{"formula": "cadmoselite (CdSe)", "xc": "revPBE+D3", "unit cell volume [Å³]": 112.0, "number of atoms in the cell": 4, "volume per atom [Å³]": 28.01}
{"formula": "demicheleite-(Cl) (BiClS)", "sg": "Pnma", "xc": "r2SCAN+D3(BJ)", "unit cell volume [Å³]": 309.0, "number of formula units Z": 4}
{"formula": "CMgN2", "sg": "P6_3/mmc", "xc": "r2SCAN meta-GGA", "unit cell volume (8 atoms) [Å³]": 86.84, "volume per atom [Å³]": 10.86}
{"formula": "Ag2AuPSe4", "sg": "Pmn2_1", "xc": "r2SCAN meta-GGA", "unit cell volume (16 atoms) [Å³]": 387.0, "volume per atom [Å³]": 24.19}
{"formula": "AlAsO4", "sg": "Cmmm", "xc": "DFT (PBEsol)", "unit cell volume (Z = 2) [Å³]": 108.5}
{"formula": "F6Hg2Pb", "sg": "Immm", "xc": "r2SCAN meta-GGA", "unit cell volume [Å³]": 272.5, "number of formula units Z": 2}
{"formula": "CoSn", "sg": "P21/m", "xc": "r2SCAN meta-GGA", "unit cell volume [Å³]": 63.40, "number of atoms in the cell": 4}
{"formula": "Bi2Cs4KRb", "sg": "P-6m2", "xc": "r2SCAN+rVV10", "unit cell volume [Å³]": 422.5, "number of atoms in the cell": 8}
{"formula": "Mo2Ni2W", "sg": "I4mm", "xc": "PET-OMat-S (machine-learned potential)", "unit cell volume [Å³]": 138.5, "number of formula units Z": 2}
{"formula": "Ba2LaTaO6", "sg": "R-3", "xc": "r2SCAN meta-GGA", "unit cell volume (hexagonal axes) [Å³]": 486.0, "number of atoms in the cell": 30, "volume per atom [Å³]": 16.20}
{"formula": "BLaO6W", "sg": "P2_1", "xc": "r2SCAN meta-GGA", "unit cell volume [Å³]": 230.8, "number of formula units Z": 2}
{"formula": "CNNb2", "sg": "P4/mmm", "xc": "r2SCAN meta-GGA", "unit cell volume (Z = 1) [Å³]": 43.94}